Computed values

| formula | symmetry | functional | electronic density of states at the Fermi level N(E$_{F}$) [per eV per atom] |
|---|---|---|---|
| PdAg$_{6}$Au$_{5}$ | Immm, #71 | r2SCAN | 0.22 |